DFT results

orthorhombic CaAu2Al (Pnma, No. 62) by DFT (r2SCAN) → unit cell volume 327.0 Å³, number of formula units Z 4